Simulation summary

KBrF4 in I4/mcm, holes / r2SCAN with spin–orbit coupling (remark: The holes are so heavy that they may hop rather than move in bands, which the calculation assumes) / Seebeck coefficient S at T = 600 K and doping concentration 1e+18 cm⁻³: 852 μV K⁻¹ / Seebeck coefficient S at T = 600 K and doping concentration 1e+19 cm⁻³: 653 μV K⁻¹ / Seebeck coefficient S at T = 600 K and doping concentration 1e+20 cm⁻³: 455 μV K⁻¹ / Seebeck coefficient S at T = 600 K and doping concentration 1e+21 cm⁻³: 252 μV K⁻¹